Pt2Mo-type MoNi2 (Immm) by DFT (r2SCAN) => unit cell volume (6 atoms) 72.12 Å³
Al3InSb4 (#215) by DFT (r2SCAN) => unit cell volume 246.2 Å³, number of formula units Z 1, volume per atom 30.77 Å³